Simulation summary

We ran r2SCAN+rVV10 on C12H10O4S2 in P-1 and found that its field gradient Vzz (S) is 16.8 ×10²¹ V/m², its field gradient's asymmetry (S) is 0.60, its quadrupole coupling size (S) is 28.1 MHz and its highest NQR line (S) is 14.9 MHz.